| Compound | Symmetry | Case | Method | Result |
|---|---|---|---|---|
| tetragonal PtFr4S | No. 123 | - | DFT-r2SCAN | energy offset between the first and second valence bands 0.00 eV |
| monoclinic ReFeCa2O6 | No. 14 | (0 0 1) surface plane, terminated by 2 O over FeRe | DFT-r2SCAN | vacuum work function 5.07 eV |